- orthorhombic Zr$_2$TiV$_3$O$_2$ in #44: DFT-PBEsol (remark: doubtful: the cell and its end members may not have kept one structure) energy relative to the composition-weighted average of ZrTi$_2$O and ZrV$_2$O in their Cmmm forms 3.894 meV atom⁻¹